Computed values

[r²SCAN] FeNiAu in Imm2: ε2^inter(0.5 eV) = 39, ε2^inter(0.75 eV) = 27, ε2^inter(1 eV) = 22, ε2^inter(1.25 eV) = 23, ε2^inter(1.5 eV) = 29, ε2^inter(2 eV) = 24
[r2SCAN+U] TiNb₃(PO₄)₆ in P1, No. 1: elastic constant C45 = 1.9 GPa, elastic constant C46 = 5.6 GPa, elastic constant C56 = 6.0 GPa
[r2SCAN+rVV10] Nb₅Fe in P4/mmm, No. 123, (001) biaxial strain, ε = +0.8%: density of states within about 0.2 eV of the Fermi energy = 1.033 states/eV per atom, spin polarization P close to the Fermi level = 9.06 %, highest spin moment of any atom = 2.132 μ_B, strain energy Es = 1.600 meV/atom, average in-plane stress (tensile positive) = 1.933 GPa
[r2SCAN+rVV10 with dielectric-dependent hybrid r2SCAN band edges] tetragonal AgInS₂(110)/cubic ZnSe(110) heterojunction (remark: not checked against measurements): ΔEv (film relative to the substrate) = 0.01 eV, ΔEc (film relative to the substrate) = -0.98 eV